Q: What does PBEsol+DMFT give for a sheet of V3Te2 in I4/mmm (2 layers)?
A: The Sommerfeld coefficient γ is 11.370 mJ/(mol K²).

Task: estimate the PBEsol+DMFT result for Pd3In in Pm-3m (+2% uniaxial strain along [001], other dimensions held).
Answer: Sommerfeld coefficient γ 4.672 mJ/(mol K²)

Task: estimate the PBEsol+DMFT result for WMo2 in Cmcm, No. 63.
Answer: Sommerfeld coefficient γ 4.323 mJ/(mol K²)

Q: What does PBEsol+DMFT give for Cr3Co13 in Amm2, No. 38?
A: The Sommerfeld coefficient γ is 122.14 mJ/(mol K²).

Task: estimate the PBEsol+DMFT result for MoB in P21/m, No. 11.
Answer: Sommerfeld coefficient γ 2.306 mJ/(mol K²)
When MoB (phase not stated) is measured, the Sommerfeld coefficient is 2.32 mJ/(mol K²).

Q: What does PBEsol+DMFT give for WIr2Co in I4/mmm, No. 139?
A: The Sommerfeld coefficient γ is 20.540 mJ/(mol K²).

Task: estimate the PBEsol+DMFT result for ZnTi2O4 in Cmcm, No. 63.
Answer: Sommerfeld coefficient γ 8.953 mJ/(mol K²)

Q: What does PBEsol+DMFT give for Ta6Fe7 μ phase(10-11) surface (4.1 Å slab)?
A: The Sommerfeld coefficient γ is 225.8 mJ/(mol K²).